Simulation summary

Within PET-MAD-S 1.6 (machine-learned potential), Ir7Cd [Fm-3m] is found to have a Voigt–Reuss–Hill shear modulus of 146.5 GPa, a VRH Young's modulus of 371.9 GPa, a single-crystal elastic constant C11 of 407.1 GPa, a single-crystal elastic constant C12 of 199.8 GPa, a single-crystal elastic constant C44 of 184.7 GPa and a ν_H of 0.270.